DFT results

DFT (PBEsol) run on indium aluminum nitride In2Al3N5 (C2/m, no. 12) finished: volume of the unit cell = 202.1 Å³, number of formula units Z = 2, volume per atom = 10.10 Å³
SevenNet-l3i5 (machine-learned potential) run on scandium zirconium nitride Sc2ZrN3 (Immm, no. 71) finished: cell volume V = 141.3 Å³, number of formula units Z = 2, volume per atom = 11.77 Å³
r2SCAN+U run on barium molybdenum technetium oxide Ba5Mo2Tc2O15 (P6_3/mmc, no. 194) finished: cell volume (48 atoms) = 671.5 Å³, volume per atom = 13.99 Å³
SevenNet-0 (machine-learned potential) run on calcium bismuth tantalum oxide Ca2BiTaO6 (P4/mmm, no. 123) finished: unit-cell volume = 150.6 Å³, number of atoms in the cell = 10